DFT results

According to r²SCAN, Gd<sub>5</sub>Ru<sub>2</sub>O<sub>12</sub> (C2/m, #12) has a vibrational contribution to the entropy at 50 K of 27 J/(mol K), a vibrational contribution to the entropy at 100 K of 101 J/(mol K), a vibrational contribution to the entropy at 200 K of 258 J/(mol K), a vibrational contribution to the entropy at 298 K of 395 J/(mol K), a vibrational contribution to the entropy at 600 K of 686 J/(mol K) and a vibrational contribution to the entropy at 1000 K of 920 J/(mol K). According to r²SCAN, KOH·H<sub>2</sub>O (P2<sub>1</sub>/c, #14) has a vibrational contribution to the entropy at 50 K of 10.2 J/(mol K), a vibrational contribution to the entropy at 100 K of 33.6 J/(mol K), a vibrational contribution to the entropy at 200 K of 73.2 J/(mol K), a vibrational contribution to the entropy at 298 K of 102.6 J/(mol K), a vibrational contribution to the entropy at 600 K of 167.4 J/(mol K) and a vibrational contribution to the entropy at 1000 K of 225.0 J/(mol K). Experimentally, KOH(H2O) (phase not stated) has a standard entropy of 28 cal/(mol K) (298.15 K).